[r²SCAN] Sr6Mg2N (space group Fm-3m, No. 225): B_0 = 21 GPa
[r2SCAN+U] Fe3Mo5O12 (space group P1, No. 1): magnetic moment = 0.3 μ_B/atom
[MACE-MPA-0 (machine-learned potential)] TiPdGe (space group Pnma, No. 62), ε_[001] = +0.5%, uniaxial: strain energy per atom = 0.212 meV per atom, uniaxial stress (tension positive) = 0.872 GPa
[r2SCAN+rVV10 shifted to the HSE06 gap] C19H15N2P (space group P-1, No. 2): refractive index n (λ → ∞) = 1.84, electronic contribution to the dielectric constant = 3.39, index of refraction n for 589 nm light = 1.91, long-wavelength refractive-index anisotropy = 0.177, birefringence at a wavelength of 589 nm = 0.199, V-number = 17
[r2SCAN+rVV10] tantalum monoboride (010) on cobalt monosilicide (110): work of separation per unit area = 4.63 J/m2, shortest interatomic distance across the interface = 2.26 Å, work function of TaB minus that of CoSi = -0.589 eV
[r²SCAN] LaZn2 (space group P-62m): D(E_F) = 0.58 per eV per atom
[HSE06+SOC] calcium-ferrite-type CaGa2O4 (space group Pnma), electrons: Seebeck coefficient S at T = 300 K and doping concentration 1e+18 cm⁻³ = -347 μV/K, Seebeck coefficient S at T = 300 K and doping concentration 1e+19 cm⁻³ = -163 μV/K, Seebeck coefficient S at T = 300 K and doping concentration 1e+20 cm⁻³ = -45 μV/K
[r2SCAN+rVV10 and r2SCAN] HgCd4S5 (space group R3m, No. 160): stiffness coefficient c11 = 89.5 GPa, stiffness coefficient c12 = 52.8 GPa, stiffness coefficient c13 = 47.1 GPa, stiffness coefficient c33 = 94.1 GPa, stiffness coefficient c44 = 13.1 GPa, stiffness coefficient c14 = -7.3 GPa
[r²SCAN] HfAl4C4 (space group R-3m, No. 166): ΔE vs. competing phases = 28 meV per atom
[r2SCAN+U] Mn3SiO4F2 (space group Pnma, No. 62): B_0 = 117 GPa
[r²SCAN] LiAgGa2Se4 (space group I-4, No. 82): average electron effective mass = 0.19 m_e
[PBEsol+DMFT at 600 K with a fixed double counting] Y8CoRhPd6Sb8 (space group F-43m, No. 216), double counting: fixed, bands: pbesol, kelvin: 600: DMFT magnetic-ion character of the band-edge states (lesser of the two edge values, 0 if there is no gap or a broad band defines it) = 0.00 %
[HSE06+SOC] Hf2ON2 (space group I4/mmm), holes: maximum PF/τ at 300 K = 48 ×10¹⁰ W/(m K² s), maximum PF/τ at 600 K = 92 ×10¹⁰ W/(m K² s), maximum PF/τ at 900 K = 130 ×10¹⁰ W/(m K² s)
[r²SCAN] LaRh2GaAs (space group P4/nmm, No. 129): nearest-neighbour Rh–As distance = 2.44 Å, nearest-neighbour Rh–Ga distance = 2.54 Å, nearest-neighbour La–Rh distance = 3.20 Å
[r²SCAN] Sc5Zr5As6 (space group Amm2, No. 38): mean Bader charge on scandium atoms = 1.40 e, mean Bader charge on zirconium atoms = 0.94 e, mean Bader charge on arsenic atoms = -1.95 e
[optB88-vdW] MoAl4 (space group Cm), Bi atom occupying an Al lattice site (site 4 of 7), 1/24 substitution: mean density of states in a window of roughly ±0.4 eV centred on E_F = 0.210 states/eV per atom